Formula & Space group & Case & Method & Remark & Result \\
\hline
CrGdO$_4$Sr & I4mm, no. 107 & - & r2SCAN+U & - & heat of formation -3.1 eV per atom \\
CaIn$_4$Zn & Cmcm, no. 63 & - & DFT (r2SCAN) & - & spectral reflectance R(λ) at 450 nm 74 %; spectral reflectance R(λ) at 550 nm 74 %; spectral reflectance R(λ) at 633 nm 76 %; spectral reflectance R(λ) at 650 nm 76 % \\
CaO$_6$OsRa & P312, no. 149 & - & r2SCAN shifted to the HSE06 gap & - & theoretical absorption edge offset above E$_g$ 0.33 eV; direct absorption onset at α = 10 μm⁻¹ 2.99 eV; 589 nm absorption coefficient due to k-conserving transitions 0.00 per μm; ideal solar cell efficiency for a 0.5 μm thick absorber with direct absorption only 7.6 % \\
LaScSi & I4/mmm, no. 139 & - & DFT (r2SCAN) & - & phonon cut-off frequency ν$_{max}$ 268 cm^-1; mean vibrational frequency 161 cm^-1; T$_D$ derived from the average phonon frequency 309 K; width of the widest forbidden frequency range between phonon bands 0 cm^-1; vibrational zero-point energy 29.9 meV per atom; c$_v$ at 298 K 0.333 J/(g K) \\
Ag$_8$Au$_3$ & C2/m, no. 12 & - & DFT (r2SCAN) & - & worst-axis resistivity scaling figure of merit ρ$_0$ × λ 11.0 ×10⁻¹⁶ Ω m² \\
CeRb$_2$S$_4$U & P2/m, no. 10 & - & r2SCAN+rVV10 & - & magnetisation μ$_{0M}$ 0.20 T \\
BiGa$_2$S$_4$ & P4/nnc, no. 126 & vacant gallium site, Wyckoff 4d, x = 0.25, y = 0.75, z = 0 & r2SCAN with HSE06 band edges & further charges may be stable & transition level ε(3+/+) measured from the VBM 0.54 eV; transition level ε(3+/+) measured down from the CBM 2.76 eV; transition level ε(+/−) measured from the VBM 0.86 eV; transition level ε(+/−) measured down from the CBM 2.44 eV; transition level ε(−/3−) measured from the VBM 1.52 eV; transition level ε(−/3−) measured down from the CBM 1.78 eV \\
Pt$_3$S$_4$SeTe & R3, no. 146 & freestanding sheet, 1 layer thick & rVV10 & - & energy of cleavage 0.5 J/m² \\